Calculated properties

Formula & Symmetry & Method & Result \\
\hline
Ge$_2$ZrNbO$_6$ & Pmm2, no. 25 & GGA-PBEsol & volume of the unit cell (Z = 1) 134.3 Å³ \\
Cs$_4$BaBr$_6$ & R-3c, no. 167 & GGA-PBE & volume of the unit cell (hexagonal axes) 3144 Å³; number of atoms in the cell 66 \\